Calculated properties

Formula  Space group  Method  Heat of fusion by a universal potential [kJ/mol]  ΔV/V on melting (uMLIP) [%]
Mg2Cu2ZnSi  Cmcm  PET-MAD, by thermodynamic integration  91.8  8.4